Computed values

* Mn18Al19Si17 in P4mm: DFT (r2SCAN) volume of the unit cell 646.4 Å³, number of formula units Z 1